Simulation summary

## tetragonal ZrGeO4(112) on a cubic SnTe(110) substrate, fit 2
r²SCAN+rVV10 with HSE06 band edges results
valence offset (film less substrate): -3.73 eV
conduction offset (film less substrate): 1.84 eV

## trigonal La2O3(0001) on a cubic CdTe(100) substrate
r²SCAN+rVV10 with HSE06 band edges results
valence offset (film less substrate): -2.18 eV
conduction offset (film less substrate): 1.81 eV

## tetragonal CaHBr(001) on a tetragonal AgInTe2(110) substrate
r²SCAN+rVV10 with HSE06 band edges results
valence offset (film less substrate): -2.19 eV
conduction offset (film less substrate): 2.17 eV

## F-43m ZnSe(100) on Pnma LaAsTe(001)
r²SCAN+rVV10 with HSE06 band edges results
valence offset (film less substrate): -0.819 eV
conduction offset (film less substrate): 1.07 eV

## F-43m BeTe(110) on C2/m Ga2O3(100), fit 2
r²SCAN+rVV10 with HSE06 band edges results
valence offset (film less substrate): 3.41 eV
conduction offset (film less substrate): 1.63 eV

## cubic BN(110) on a monoclinic Cu2GeS3(010) substrate
r²SCAN+rVV10 with HSE06 band edges results
valence offset (film less substrate): -2.23 eV
conduction offset (film less substrate): 2.33 eV

## orthorhombic YBO3(100) on a tetragonal AgInS2(101) substrate
r²SCAN+rVV10 with HSE06 band edges results
valence offset (film less substrate): -2.43 eV
conduction offset (film less substrate): 3.24 eV

## tetragonal AgGaS2(101) on a tetragonal MgGeP2(101) substrate, fit 2
r²SCAN+rVV10 with dielectric-dependent hybrid r²SCAN band edges results
remark: this method missed its lab check
valence offset (film less substrate): -0.58 eV

## cubic BaF2(110) on a cubic Xe(110) substrate, fit 2
r²SCAN+rVV10 with HSE06 band edges results
valence offset (film less substrate): -0.419 eV
conduction offset (film less substrate): 1.45 eV

## P21/m ZrSe3(001) on P-3m1 MgBr2(0001)
r²SCAN+rVV10 with HSE06 band edges results
valence offset (film less substrate): 2.12 eV
conduction offset (film less substrate): -2.39 eV

## cubic LiBr(100) on a tetragonal AgAlTe2(101) substrate
r²SCAN+rVV10 with HSE06 band edges results
valence offset (film less substrate): -2.35 eV
conduction offset (film less substrate): 1.82 eV

## cubic InSb(110) on a monoclinic ZnWO4(111) substrate
r²SCAN+rVV10 with HSE06 band edges results
valence offset (film less substrate): 3.42 eV
conduction offset (film less substrate): -0.843 eV

## P-3m1 Ho2O2Se(01-11) on P2/c GdTaO4(001)
r²SCAN+rVV10 with HSE06 band edges results
remark: 4f levels left out
valence offset (film less substrate): 2.86 eV
conduction offset (film less substrate): 0.224 eV

## tetragonal AlInAs2(001) [zincblende (100)] on a tetragonal BiOF(001) substrate
r²SCAN+rVV10 with HSE06 band edges results
valence offset (film less substrate): 3.25 eV

## rhombohedral IrF3(01-12) on a monoclinic TaON(100) substrate
r²SCAN+rVV10 with HSE06 band edges results
valence offset (film less substrate): 0.86 eV
conduction offset (film less substrate): 1.01 eV

## orthorhombic ScAlO3(100) on a SiO2(100) [P41212] substrate
r²SCAN+rVV10 with HSE06 band edges results
valence offset (film less substrate): 1.64 eV
conduction offset (film less substrate): 0.62 eV